{"formula": "nalipoite (NaLi2PO4)", "case": "p-type carriers", "xc": "HSE06 + SOC", "remark": "The holes are so heavy that they may hop rather than move in bands, which the calculation assumes", "Seebeck coefficient at 900 K (doping 1e+18 per cm³) [μV/K]": 876, "Seebeck coefficient at 900 K (doping 1e+19 per cm³) [μV/K]": 678, "Seebeck coefficient at 900 K (doping 1e+20 per cm³) [μV/K]": 480, "Seebeck coefficient at 900 K (doping 1e+21 per cm³) [μV/K]": 282}
{"formula": "WZ InP", "xc": "r2SCAN + SOC", "undoped conductivity over relaxation time (a, 600 K) [×10¹⁸ per Ω m s]": 5.4e-05, "undoped conductivity over relaxation time (a, 900 K) [×10¹⁸ per Ω m s]": 0.0040, "undoped conductivity over relaxation time (c, 600 K) [×10¹⁸ per Ω m s]": 6.1e-05, "undoped conductivity over relaxation time (c, 900 K) [×10¹⁸ per Ω m s]": 0.0047}
{"formula": "PmAsO4", "sg": "I41/amd", "xc": "r²SCAN", "quadrupole coupling size (O) [MHz]": 7.87, "highest NQR line (O) [MHz]": 2.36}
{"formula": "CaAs2O6", "sg": "P-31m", "case": "(0001) surface, ending in half a plane of Ca over 3 O, from the bulk band edges", "xc": "r²SCAN", "surface ionization energy [eV]": 4.90}
{"formula": "Sb", "sg": "Imm2", "xc": "r2SCAN+rVV10", "remark": "metallic, and in good metals electrons carry most of the heat", "bulk over shear modulus": 2.05, "longitudinal sound speed [km/s]": 2.59, "transverse sound speed [km/s]": 1.41, "mean sound speed [km/s]": 1.57, "Debye temperature [K]": 144, "minimum lattice thermal conductivity [W/(m K)]": 0.29, "experiment": "Sb (R-3m): longitudinal speed of sound = 3420 m/s, transverse speed of sound = 1800 m/s (295 K), Debye temperature = 210 K (approximate value)"}
{"formula": "paracelsian-type SrGa2Si2O8", "case": "Sr-site Li", "xc": "r2SCAN with HSE06 band edges", "remark": "further charges may be stable", "emission width at 300 K (electron capture at charge 0) [eV]": 0.78}
{"formula": "FeBPO4(OH)2", "sg": "P3221", "xc": "r2SCAN+U", "electron mass (in the ab plane) [m_e]": 37, "electron mass (along c) [m_e]": 21}
{"formula": "NaLiRu2O6", "sg": "C2", "xc": "r²SCAN", "formation energy [eV per atom]": -1.35}
{"formula": "CeZnGeO", "sg": "P4/nmm", "xc": "r²SCAN", "reflectance (450 nm) [%]": 22, "reflectance (550 nm) [%]": 44, "reflectance (633 nm) [%]": 55, "reflectance (650 nm) [%]": 56}
{"formula": "ScMn3Pt12", "sg": "P4/mmm", "xc": "r²SCAN", "states at the Fermi level [per eV per atom]": 0.75}
{"formula": "BiCoSeO6", "sg": "P-31c", "case": "(10-12) surface, 3 O termination above O, from the bulk band edges", "xc": "HSE06", "surface ionization energy [eV]": 7.71}
{"formula": "BaSrAg2S2F2", "sg": "P4mm", "xc": "r²SCAN", "hole mass (in the ab plane) [m_e]": 0.82, "hole mass (along c) [m_e]": 43}
{"formula": "MgCo4(P2O7)4", "sg": "P1", "xc": "r2SCAN+U", "energy above hull [meV/atom]": 106, "density [g/cm³]": 3.41}
{"formula": "AuCu3-type UAl3", "case": "+2.25% axial strain in the [001] direction", "xc": "HSE06", "remark": "not the ground state; doubtful", "lowest optical phonon at the zone centre (negative if imaginary) [cm⁻¹]": 151.5}
{"formula": "Ba2Pt4Zn5", "sg": "Fmmm", "xc": "r²SCAN", "resistivity times mean free path along worst axis [×10⁻¹⁶ Ω m²]": 53.2}
{"formula": "ErFe4Ge2", "sg": "Pnnm", "xc": "r²SCAN", "nearest neighbours (Fe–Fe) [Å]": 2.39, "nearest neighbours (Fe–Ge) [Å]": 2.42, "nearest neighbours (Er–Ge) [Å]": 2.95}
{"formula": "NaPbCoH6", "sg": "Cm", "xc": "MGGAC", "remark": "doubtful", "mean electron effective mass [electron masses]": 0.84}
{"formula": "BaYFe2O5", "sg": "Pmma", "xc": "r2SCAN+U", "electron density of states mass [m_e]": 1.3, "effective density of conduction states at 300 K [per cm³]": 3.7e+19, "distance to the next conduction band of its spin [eV]": 0.27, "hole mass [m_e]": 8.9, "hole density of states mass [m_e]": 13, "effective density of valence states at 300 K [per cm³]": 1.2e+21}
{"formula": "TiRh7", "sg": "Fm-3m", "case": "(001) in-plane biaxial strain of +3%, no out-of-plane cell relaxation", "xc": "PET-MAD-S 1.6 (machine-learned potential)", "lowest optical phonon at the zone centre (negative if imaginary) [cm⁻¹]": 84.38}
{"formula": "GaRhO3", "sg": "R-3", "xc": "r2SCAN shifted to the HSE06 gap", "refractive index at long wavelengths": 2.38, "electronic permittivity": 5.67, "refractive index at 589 nm": 2.49, "birefringence at long wavelengths": 0.051, "birefringence at 589 nm": 0.079, "Abbe number": 15}
{"formula": "HfAuCuZn", "sg": "F-43m", "case": "(1 1 0) surface, slab thickness = 4.5 Å", "xc": "r²SCAN", "surface energy [J/m²]": 1.43}
{"formula": "AgHg3BiO6", "sg": "R-3c", "xc": "BLYP", "remark": "doubtful: it includes the strain energy of another functional's geometry", "formation energy [eV per atom]": -0.32}
{"formula": "Cu2CdSnS2Se2", "sg": "C2", "xc": "GGA-PBEsol", "energy relative to the Fmm2 order [meV/atom]": 1.845}
{"formula": "NaLiMgSn", "sg": "F-43m", "xc": "r²SCAN", "calculated least direct gap [eV]": 1.33, "calculated band gap with spin-orbit coupling [eV]": 0.00}